## Sr4BiPI2 (space group P2/m)
r2SCAN+SOC results
spin-orbit-induced spin splitting in the valence band: 0.00 meV
valence-band spin-splitting coefficient α: 0.00 eV Å
spin splitting ΔCB: 0.00 meV
spin-splitting coefficient α for conduction electrons: 0.00 eV Å

## Cu2TeSe3 (space group Cc, monoclinic)
r2SCAN+SOC results
spin-orbit-induced spin splitting in the valence band: 29 meV
valence-band spin-splitting coefficient α: 0.50 eV Å
spin splitting ΔCB: 100 meV

## Bi2CuPaS6 (space group R3, rhombohedral)
r2SCAN+SOC results
spin-orbit-induced spin splitting in the valence band: 28 meV
spin splitting ΔCB: 300 meV
spin-splitting coefficient α for conduction electrons: 1.2 eV Å

## BaSrBiSbO6 (space group R3, rhombohedral)
r2SCAN+SOC results
spin-orbit-induced spin splitting in the valence band: 0.00 meV
spin splitting ΔCB: 5 meV
spin-splitting coefficient α for conduction electrons: 0.24 eV Å

## C8H5F3N2 (space group P3_2, trigonal)
r2SCAN+SOC results
spin-orbit-induced spin splitting in the valence band: 0.00 meV
spin splitting ΔCB: 0.00 meV

## Cs2RbLaBr6 (space group P2_1/c, monoclinic)
r2SCAN+SOC results
spin-orbit-induced spin splitting in the valence band: 0.00 meV
valence-band spin-splitting coefficient α: 0.00 eV Å
spin splitting ΔCB: 0.00 meV
spin-splitting coefficient α for conduction electrons: 0.00 eV Å

## C7H6N4S3 (space group P21)
r2SCAN+SOC results
spin-orbit-induced spin splitting in the valence band: 1 meV
spin splitting ΔCB: 1 meV

## Hg3SnS2F6 (space group P-3m1, trigonal)
r2SCAN+SOC results
spin-orbit-induced spin splitting in the valence band: 0.00 meV
valence-band spin-splitting coefficient α: 0.00 eV Å
spin splitting ΔCB: 0.00 meV
spin-splitting coefficient α for conduction electrons: 0.00 eV Å